First-principles data

MACE-MPA-0 (machine-learned potential) predicts that Zn3CdSSeTe2 (Cm) has a unit cell volume of 436.1 Å³ and a number of formula units Z of 2.
HSE06 predicts that Bi$_{2}$GaScS$_{6}$ (Pm, #6) has a unit cell volume (10 atoms) of 252.1 Å³ and a volume per atom of 25.21 Å³.
CHGNet 0.3.0 (machine-learned potential) gives vanadium(IV) oxide(R) (remark: doubtful: it relaxed to a cell whose proportions differ from the given one's by over 8%) a unit cell volume of 61.79 Å³, a number of formula units Z of 2 and a volume per atom of 10.30 Å³.
MACE-MPA-0 (machine-learned potential) gives TaSiC$_{2}$ (P6$_{3}$mc, #186) a unit-cell volume (8 atoms) of 99.79 Å³.
HSE06 predicts that NaLiLu2O4 (R3m) has a unit-cell volume (hexagonal axes) of 310.8 Å³ and a number of atoms in the cell of 24.
PET-OMat-S (machine-learned potential) gives WCoPt2 (P4/mmm) (remark: not the ground state) a unit-cell volume (4 atoms) of 57.61 Å³ and a volume per atom of 14.40 Å³.
Stillinger-Weber (force field) gives zinc-blende ZnS (F-43m) a volume of the conventional unit cell (Z = 4) of 158.0 Å³ and a volume per atom of 19.75 Å³.
PBE predicts that ScSI (P3m1) has a cell volume V of 95.19 Å³ and a number of atoms in the cell of 3.
revPBE+D3 predicts that AuHf$_{2}$ (I4/mmm, #139) has a cell volume (Z = 2) of 119.1 Å³.
revTPSS gives Hf$_{2}$CS MAX phase a unit cell volume of 117.1 Å³ and a number of formula units Z of 2.
vdW-DF2 gives KSnHI2 (P21/m) a cell volume of 374.6 Å³ and a number of atoms in the cell of 10.
LDA gives CuNiRuNb (Pmmm, #47) a unit cell volume (Z = 1) of 50.69 Å³ and a volume per atom of 12.67 Å³.